First-principles data

NaBi₂InSe₄ (R-3m, #166) was studied in r²SCAN+rVV10, where its bulk modulus equals 42 GPa.
Mg_Cu in roterbärite (BiCuPdSe₃) was studied in HSE06 (remark: further charges may be stable), where its (+/0) charge transition level above the VBM equals 1.00 eV and its donor ionization energy (+/0) equals 0.00 eV.
The (01-12) surface of Ti3Ni4Zn (R-3m) (ending in Ni over 2 Ti) was studied in r²SCAN, where its work function φ equals 3.67 eV.
Within r²SCAN+rVV10, Hf₂₄.₆Y₁₂.₃Al₄.₁O₂₉.₅N₂₉.₅ glass (remark: a learned potential made the glass) is found to have a ⟨Z*⟩ of Al of 2.80 e, a ⟨Z*⟩ of Hf of 4.61 e, a ⟨Z*⟩ of N of -3.20 e, a ⟨Z*⟩ of O of -2.64 e and a ⟨Z*⟩ of Y of 3.84 e.
Within r²SCAN+rVV10, C₁₃H₁₀BrNO₂ (P-1, #2) is found to have a calculated band-gap energy of 2.31 eV.
Within HSE06, sillenite Bi₁₂ZrO₂₀ is found to have a calculated minimum direct energy gap of 3.85 eV.
Within r²SCAN+rVV10, Hf₂S(0001)/CuPN₂(100) is found to have a minimum atom–atom distance between film and substrate of 2.08 angstrom and an interface dipole Δ of -0.14 eV.
Within HSE06, ZnZrO₃ (R3c, #161) is found to have a calculated band-gap energy of 5.54 eV.
Within HSE06 with spin–orbit coupling, holes in CaCuTeF (P4/nmm) is found to have a thermoelectric power (TEP) at 600 K with doping of 1e+18 per cubic centimetre of 595 uV/K, a thermoelectric power (TEP) at 600 K with doping of 1e+19 per cubic centimetre of 398 uV/K, a thermoelectric power (TEP) at 600 K with doping of 1e+20 per cubic centimetre of 218 uV/K and a thermoelectric power (TEP) at 600 K with doping of 1e+21 per cubic centimetre of 99 uV/K.
Within r²SCAN, a neutral Ag-on-Zr antisite (14-fold site) in Zr4PtAg (P4/mmm) (24-atom cell) is found to have an electronic DOS in a window of about ±0.4 eV centered on the Fermi energy of 0.719 states/eV per atom.
Within DD-RSH-CAM, Si_Zr in scheelite-type ZrSiO₄ is found to have a (−/2−) charge transition level above the VBM of 5.55 eV and a (−/2−) charge transition level below the CBM of 1.76 eV.
CsCdVBr₆ (C2, #5) was studied in r²SCAN+U+rVV10 shifted to the HSE06 gap, where its static refractive index n(0) equals 1.81, its high-frequency relative permittivity equals 3.26, its refractive index at a wavelength of 589 nm equals 1.86, its birefringence Δn at long wavelengths equals 0.031, its birefringence at 589 nm equals 0.045 and its Abbe number equals 16.
ordered MgIn₂.₅Ga₀.₅ (Cmcm, #63) was studied in r²SCAN, where its principal EFG component Vzz at the Mg site equals 0.61 ×10²¹ V/m², its electric field gradient asymmetry η at the magnesium nucleus equals 0.58, its unsigned quadrupole coupling constant (QCC) of Mg equals 2.95 MHz, its highest nuclear quadrupole resonance frequency of magnesium equals 0.837 MHz, its principal EFG component Vzz at the Ga site equals 4.70 ×10²¹ V/m² and its electric field gradient asymmetry η at the gallium nucleus equals 0.58.
Within HSE06, SmDy₂YN₄ (P2/m, #10) (remark: 4f levels left out) is found to have a calculated band-gap energy of 0.83 eV.
Within HSEsol, the GaB₂P₂Sb (11-20) surface (P3m1, #156) (5.4-Å-thick slab) is found to have a calculated band-gap energy of 0.00 eV.
HfTi₂AlN (Cmcm, #63) was studied in PET-OMat-S (machine-learned potential), where its shear modulus (VRH average) equals 95.32 GPa, its polycrystalline Young's modulus (Hill) equals 233.2 GPa, its maximum phonon frequency at Γ (simulation cell) equals 569.3 1/cm, its ν (Hill average) equals 0.223, its speed of sound (longitudinal, polycrystalline) equals 6.175 km/s and its vt (polycrystal) equals 3.687 km/s.
BeNiGe₂O₆ (C2/c, #15) was studied in r²SCAN+U, where its energy above hull (E_hull) equals 66 meV per atom and its D_calc equals 4.74 g/cm3.
monoclinic TlGaS₂ (C2/c, #15) was studied in r²SCAN, where its D_calc equals 5.57 g/cm3, its ΔE vs. competing phases equals -45 meV per atom and its atomisation energy per atom equals 3.48 eV per atom. Experimentally, it has a density of 5.72 g/cm³ (single crystal, 293 K).
Within r²SCAN, Mn₂CoB₂ (Cmmm, #65) is found to have a D_calc of 6.89 g/cm3, a ΔE vs. competing phases of 39 meV per atom, an atomisation energy per atom of 5.09 eV per atom and a total density of states (TDOS) at EF of 0.34 per eV per atom.
HgVF₆ (R-3, #148) was studied in GAM, where its electronic DOS in a window of about ±0.2 eV centered on the Fermi energy equals 0.800 states/eV per atom, its spin polarization P close to the Fermi level equals 100 % and its largest single-site spin moment (m_max) equals 1.014 Bohr magnetons.
HfTiCSb (P-6m2) was studied in r²SCAN, where its optical absorption per unit volume of a small spherical particle in water between 400 and 700 nm equals 18 μm²/μm³ and its optical absorption per unit volume of a small spherical particle in water between 700 and 1350 nm equals 5.5 μm²/μm³.
γ-In₂Se₃ (P6₁, #169) was studied in r²SCAN+rVV10 and r²SCAN, where its maximum e33 over all directions equals 0.23 C m⁻², its largest longitudinal piezoelectric charge coefficient equals 6.3 pC/N, its largest shear piezoelectric strain coefficient equals 6.2 pC/N, its hydrostatic piezoelectric strain coefficient (magnitude) equals 4.5 pC/N, its max. longitudinal piezo voltage constant g equals 37.6 mV m/N and its maximum piezoelectric coupling k² for the thickness mode equals 0.8 %.
Within PET-OMat-S (machine-learned potential), Ag₆InSb (P-6m2, #187) (remark: without LO-TO splitting) is found to have a highest optical phonon frequency at Γ of 142 1/cm.
Within r²SCAN with spin–orbit coupling, conduction-band electrons in Bi₂Sb₂Te₃Se₃ (R3m, #160) (remark: The undoped crystal's own electrons and holes change the coefficient by 10 μV/K or more up to 10¹⁹ per cm³ at 300 K, up to 10¹⁹ at 600 K and up to 10²⁰ at 900 K, and the second set's often at heavier doping and lower temperature too. Those values, of which some even have their sign reversed, hang on the gap, and on giving electrons and holes the same relaxation time. r2SCAN usually makes a gap too narrow. HSE06 gives these bands a gap of 0.06 eV) is found to have a thermoelectric power (TEP) at 900 K with doping of 1e+20 per cubic centimetre of -105 uV/K.